Nd2Re3Si5 in No. 128
functional: DFT-r2SCAN
distance between the nearest rhenium and silicon atoms: 2.46 angstrom
distance between the nearest neodymium and silicon atoms: 2.89 angstrom

CsTlCuCl4 in No. 11
functional: r2SCAN+rVV10
distance between the nearest copper and chlorine atoms: 2.22 angstrom
distance between the nearest thallium and chlorine atoms: 3.07 angstrom
distance between the nearest cesium and chlorine atoms: 3.43 angstrom

BiFeO4 in No. 109
functional: r2SCAN+U
distance between the nearest iron and oxygen atoms: 2.00 angstrom
distance between the nearest bismuth and oxygen atoms: 2.09 angstrom

Hf2AgC in No. 63
functional: DFT-r2SCAN
distance between the nearest hafnium and carbon atoms: 2.24 angstrom
smallest silver–silver separation d_min: 2.75 angstrom

FeNi8Si2 in No. 71
functional: DFT-r2SCAN
distance between the nearest nickel and silicon atoms: 2.30 angstrom
distance between the nearest iron and nickel atoms: 2.40 angstrom

MgNb2Ir3 in No. 123
functional: DFT-r2SCAN
distance between the nearest niobium and iridium atoms: 2.71 angstrom
distance between the nearest magnesium and iridium atoms: 2.74 angstrom

SrNb(BO3)2 in P-1
functional: DFT-r2SCAN
distance between the nearest boron and oxygen atoms: 1.36 angstrom
distance between the nearest niobium and oxygen atoms: 2.00 angstrom
distance between the nearest strontium and oxygen atoms: 2.54 angstrom

silver(I) nitrite (AgNO2) in No. 5
functional: r2SCAN+rVV10
distance between the nearest nitrogen and oxygen atoms: 1.25 angstrom
distance between the nearest silver and nitrogen atoms: 2.24 angstrom

Rb2CrI6 in Fm-3m
functional: r2SCAN+U+rVV10
distance between the nearest chromium and iodine atoms: 2.73 angstrom
distance between the nearest rubidium and iodine atoms: 3.95 angstrom

Ba4AcIr3O12 in C2/m
functional: DFT-r2SCAN
distance between the nearest iridium and oxygen atoms: 1.91 angstrom
distance between the nearest actinium and oxygen atoms: 2.40 angstrom
distance between the nearest barium and oxygen atoms: 2.68 angstrom

HfZrTiNb in No. 99
functional: DFT-r2SCAN
distance between the nearest titanium and niobium atoms: 2.71 angstrom
distance between the nearest hafnium and niobium atoms: 2.97 angstrom
distance between the nearest zirconium and titanium atoms: 3.01 angstrom

Y4SiAsTe2 in No. 10
functional: r2SCAN+rVV10
distance between the nearest yttrium and silicon atoms: 2.85 angstrom
distance between the nearest yttrium and arsenic atoms: 2.89 angstrom
distance between the nearest yttrium and tellurium atoms: 3.11 angstrom